formula	symmetry	method	ρλ figure of merit along the worst transport axis [×10⁻¹⁶ Ω m²]
KCdIn6	P4/mmm	r2SCAN	55.0
In2Pd3Sc2	No. 166	r2SCAN	30.7
IrNb2Si2	No. 127	r2SCAN	16.3
SnAu5	No. 2	r2SCAN	12.7